First-principles data

- Bi<sub>4</sub>SiTe<sub>5</sub> (space group #87): DFT-r2SCAN theoretical density 7.78 g/cm3, formation energy ΔE<sub>cp</sub> relative to the most competing phases 283 meV per atom, atomisation energy per atom 2.46 eV atom⁻¹, electronic DOS g(E<sub>F</sub>) 0.74 per eV per atom
- TiNbC (space group P3m1): DFT-r2SCAN theoretical density 6.22 g/cm3, atomisation energy per atom 6.87 eV atom⁻¹, electronic DOS g(E<sub>F</sub>) 0.55 per eV per atom